| Crystal | Symmetry | Case | Method | Energy difference ΔE with respect to the unstrained lattice [meV/atom] | Average in-plane stress (tensile positive) [GPa] |
|---|---|---|---|---|---|
| Bi5SbWO12 | P1 | +1.5% (010) biaxial strain | PBEsol | 2.719 | 1.878 |
| Hf2CS MAX phase | - | -1% (0001) biaxial strain | PET-OMAD-S (machine-learned potential) | 3.058 | -3.435 |